## CuO [I4/mmm]
HSE results
unit-cell volume: 43.28 Å³
number of formula units Z: 2
volume per atom: 10.82 Å³

## trigonal Li-Mg-Zr compound LiMgZr [P-3m1]
r²SCAN results
unit-cell volume (Z = 2): 136.4 Å³
volume per atom: 22.73 Å³

## FeAsTe [P21/c]
GGA-PBEsol results
unit-cell volume (Z = 4): 208.4 Å³
volume per atom: 17.37 Å³

## CuSb2Xe2F16 [P21/c]
r2SCAN+rVV10 results
unit-cell volume (42 atoms): 694.3 Å³

## Ce2YLuO6 [Pm]
GGA-PBE results
unit-cell volume (Z = 1): 145.6 Å³
volume per atom: 14.56 Å³

## orthorhombic Ba3MgGe2 (barium magnesium germanide) [Ibam]
HSE results
unit-cell volume: 851.8 Å³
number of atoms in the cell: 24

## orthorhombic Y3InTe2 (yttrium indium telluride) [Immm]
r²SCAN results
unit-cell volume: 356.5 Å³
number of atoms in the cell: 12

## Er [Fm-3m]
GGA-PBEsol results
remark: not the ground state
unit-cell volume (4 atoms): 121.5 Å³

## tetragonal ScGa2AlN4 (scandium gallium aluminum nitride) [P-42m]
MACE-MPA-0 (machine-learned potential) results
unit-cell volume (8 atoms): 96.69 Å³

## K2CuAs [Cmcm]
GGA-PBE results
unit-cell volume: 461.1 Å³
number of formula units Z: 4

## bcc Cu
GFN1-xTB (tight binding) results
unit-cell volume: 28.21 Å³
number of atoms in the cell: 2

## orthorhombic SnSiO4 [Fmmm]
rigid-ion Morse (force field) results
unit-cell volume: 1118 Å³
number of formula units Z: 8

## rhombohedral Ga2SeTe2 [R-3m]
DFT-LDA results
unit-cell volume (hexagonal axes): 351.9 Å³
number of atoms in the cell: 15

## orthorhombic AgGaTeSe [I212121]
r2SCAN+rVV10 results
unit-cell volume: 435.2 Å³
number of atoms in the cell: 16
volume per atom: 27.20 Å³

## tetragonal BaRhPdInPb [P4/nmm]
r²SCAN results
unit-cell volume: 249.3 Å³
number of formula units Z: 2
volume per atom: 24.93 Å³

## trigonal Ga3BN3As [P3m1]
r2SCAN+SOC results
unit-cell volume: 103.3 Å³
number of formula units Z: 1
volume per atom: 12.91 Å³

## rock-salt VC [Fm-3m]
DFT-LDA results
unit-cell volume (8 atoms): 68.46 Å³

## Ba2ZrSnO6 [Fm-3m]
SCAN+rVV10 results
unit-cell volume: 574.0 Å³
number of atoms in the cell: 40

## rhombohedral Ga2B2P3Sb [R3m]
PET-MAD-S 1.6 (machine-learned potential) results
unit-cell volume (hexagonal axes, 24 atoms): 418.7 Å³

## trigonal Cs2LiCrBr6 (cesium lithium chromium bromide) [P-3m1]
GGA-PBEsol results
unit-cell volume: 304.6 Å³
number of formula units Z: 1

## orthorhombic La-Al-Sn compound La2Al3Sn [Pmm2]
r²SCAN results
unit-cell volume (6 atoms): 157.7 Å³

## trigonal HfSi3C4 [P3m1]
PET-OMat-S (machine-learned potential) results
unit-cell volume: 95.01 Å³
number of formula units Z: 1

## Sn2PbTeO4Br2 [Amm2]
GGA-PBEsol results
unit-cell volume (20 atoms): 383.3 Å³

## Cr2VMo2O12 [Pbcn]
r²SCAN results
unit-cell volume: 1042 Å³
number of atoms in the cell: 68